First-principles data

Ta2V2Si4As3P [I4mm] / r2SCAN meta-GGA / incompressibility: 167 GPa
KYSe2 [No. 166] / r2SCAN+rVV10 / V_zz at the K nucleus: -1.43 ×10²¹ V/m² / EFG asymmetry parameter η at the K site: 0.00 / absolute value of the nuclear quadrupole coupling constant of potassium: 2.08 MHz / highest-frequency K NQR line: 1.04 MHz / V_zz at the Y nucleus: 1.11 ×10²¹ V/m² / EFG asymmetry parameter η at the Y site: 0.00
TiWB3 [No. 63] / r2SCAN meta-GGA / reflectance (λ = 450 nm): 51 % / reflectance (λ = 550 nm): 54 % / reflectance (λ = 633 nm): 55 % / reflectance (λ = 650 nm): 55 %
non-crystalline lanthanum hafnium oxide (La0.75Hf0.25O1.625) / r2SCAN with HSE06's shift (remark: a learned potential made the glass) / computed Tauc band gap: 5.15 eV / refractive index n at λ = 633 nm: 2.079
HfTaSi [No. 139] / r2SCAN meta-GGA / V_zz at the Hf nucleus: -19.3 ×10²¹ V/m² / EFG asymmetry parameter η at the Hf site: 0.00 / absolute value of the nuclear quadrupole coupling constant of hafnium: 1574 MHz / highest-frequency Hf NQR line: 337 MHz / V_zz at the Ta nucleus: -6.94 ×10²¹ V/m² / EFG asymmetry parameter η at the Ta site: 0.69
ZnSnP2 (100)/InGaP2 (001) [zincblende (100)] heterojunction, fit 2 / HSE06 hybrid DFT (remark: not checked against measurements) / E_v(ZnSnP2) - E_v(InGaP2): 0.08 eV / E_c(ZnSnP2) - E_c(InGaP2): 0.00 eV
Y4C2SbAs [No. 187] / MS-PBEl / ΔH_f: -0.8 eV per atom
ScHf3N5 [R-3m] / r2SCAN meta-GGA / density: 9.43 g/cc / signed distance to the hull of all other phases (positive above): 46 meV per atom / cohesive energy (E_coh): 7.13 eV per atom